Computed values

Compound & Symmetry & Functional & Phonon mean-free-path at a normalised accumulated thermal conductivity of 0.5 at 300 K (Peierls–Boltzmann equation, HSE06) [nm] & Fraction of the scattering of heat-carrying phonons arising from four-phonon (4ph) processes in an HSE06 Boltzmann transport calculation at 300 K [%] \\
\hline
Ni2Mn3O8 & C2/m & HSE06 hybrid DFT & 106.7 & 3.2 \\